First-principles data

With PET-MAD-S 1.6 (machine-learned potential), we obtain for CuInTe2 (R3m, No. 160) an E − E(I-42d) of 43.58 meV atom⁻¹.